Within r²SCAN, tetragonal CeNiPdP2 (P4/nmm) is found to have a closest Ni–P contact distance of 2.28 Å, a closest Pd–P contact distance of 2.50 Å and a closest Ce–P contact distance of 3.03 Å.